| compound | symmetry | functional | result |
|---|---|---|---|
| Mg5PdCd4Si10P20 | I-4 | r2SCAN | cell volume V (Z = 2) 1658 Å³; volume per atom 20.72 Å³ |
| Cs3Ga6Ge7As4 | F-43m | r2SCAN+rVV10 | cell volume V 3910 Å³; number of formula units Z 8 |
| ZnSiN2 | P-6m2 | rev-vdW-DF2 | cell volume V (Z = 1) 48.25 Å³; volume per atom 12.06 Å³ |
| anhydrite (CaSO4) | Cmcm | PBEsol | cell volume V (24 atoms) 303.3 Å³; volume per atom 12.64 Å³ |
| NaLiCdBr4 | Imma | r2SCAN+rVV10 | cell volume V (28 atoms) 757.7 Å³ |
| Sn4SSe2Te | Pmmm | LAK | cell volume V 239.3 Å³; number of formula units Z 1; volume per atom 29.91 Å³ |
| RhIn2 | I4/mcm | HSE03 | cell volume V 242.0 Å³; number of atoms in the cell 12 |
| Mn3Bi | Cmcm | MACE-MPA-0 (machine-learned potential) | cell volume V (16 atoms) 268.3 Å³ |
| Pb2SnF8 | C2/m | LDA | cell volume V (22 atoms) 342.6 Å³; volume per atom 15.57 Å³ |
| YRh2Al2 | Fmmm | PBEsol | cell volume V 350.5 Å³; number of formula units Z 4; volume per atom 17.53 Å³ |
| Cu3Au-type PtCu3 | - | rVV10 | cell volume V (Z = 1) 52.92 Å³ |
| Pd | Fm-3m | B3LYP | cell volume V 63.56 Å³; number of atoms in the cell 4 |
| KCdCl3 | Pm-3m | PBEsol | cell volume V (Z = 1) 137.2 Å³ |
| β-WB | - | r2SCAN | cell volume V (8 atoms) 82.76 Å³ |
| Pd4GeSi3 | R3 | PET-OMat-S (machine-learned potential) | cell volume V (hexagonal axes, 24 atoms) 359.8 Å³ |
| LaNiCuSi | P-6m2 | PET-OMat-S (machine-learned potential) | cell volume V (Z = 2) 145.5 Å³; volume per atom 18.19 Å³ |